At the PBEsol+DMFT level, Ti2V3Rh [R-3m, No. 166] (fixed Hf2V3Rh cell) shows an electronic heat capacity coefficient γ of 10.794 mJ/(mol K²).
At the r2SCAN level, Zr3RhPdAuZn3 [P-6, No. 174] shows an energy above hull of 8 meV/atom, a cohesive energy of 4.45 eV/atom, a states at Fermi level of 0.51 per eV per atom, an unenhanced Sommerfeld coefficient of 10.89 mJ/(mol K²), a density of 9.30 g/cm³ and a formation energy with spin-orbit coupling of -0.636 eV/atom.
According to r²SCAN+U, Ni2ScSbO6 [R3] has a vibrational entropy (50 K) of 5 J/(mol K), a vibrational entropy (100 K) of 31 J/(mol K), a vibrational entropy (200 K) of 102 J/(mol K), a vibrational entropy (298 K) of 169 J/(mol K), a vibrational entropy (600 K) of 318 J/(mol K) and a vibrational entropy (1000 K) of 440 J/(mol K).
At the r²SCAN+U level, Ba2CoF6 [Cmce, No. 64] shows a vibrational entropy (50 K) of 24.3 J/(mol K), a vibrational entropy (100 K) of 81.9 J/(mol K), a vibrational entropy (200 K) of 188.1 J/(mol K), a vibrational entropy (298 K) of 265.5 J/(mol K), a vibrational entropy (600 K) of 414.0 J/(mol K) and a vibrational entropy (1000 K) of 527.4 J/(mol K).